Calculated properties

| Compound | Space group | Case | Method | Remark | Result |
|---|---|---|---|---|---|
| monoclinic ordered Cd0.5Zn0.5Te | Cm, monoclinic | Te_Cd, under growth conditions most conducive to the defect, on the 2a site at (0.24, 0, 0.74) | r²SCAN+rVV10 with HSE06 band edges | further charges may be stable | formation energy with Fermi level at valence band top (charge +2) 0.86 eV; formation energy with Fermi level at valence band top (charge +1) 0.91 eV; formation energy with Fermi level at valence band top (charge 0) 1.32 eV; formation energy with Fermi level at valence band top (charge -1) 2.74 eV; formation energy with Fermi level at valence band top (charge -2) 4.13 eV |
| tetragonal ErBi2O4Cl | P4/mmm, tetragonal | Cr_Er, defect formation energy minimized over growth conditions | r²SCAN with HSE06 band edges | - | formation energy with Fermi level at valence band top (charge +3) -0.74 eV; formation energy with Fermi level at valence band top (charge +2) -0.51 eV; formation energy with Fermi level at valence band top (charge +1) 0.44 eV; formation energy with Fermi level at valence band top (charge 0) 1.58 eV |
| tetragonal ordered Mg0.5Hg0.5Te | I-42d, tetragonal | Hg_i, defect formation energy minimized over growth conditions | r²SCAN+rVV10 with HSE06 band edges | further charges may be stable | formation energy with Fermi level at valence band top (charge +1) 0.62 eV |
| SrWON2 | P1 | C on N's site, site 1a at 1.0 0.03 0.5, in equilibrium with the phases into which the crystal would decompose | r²SCAN with HSE06 band edges | - | formation energy with Fermi level at valence band top (charge 0) 3.19 eV; formation energy with Fermi level at valence band top (charge -1) 3.89 eV |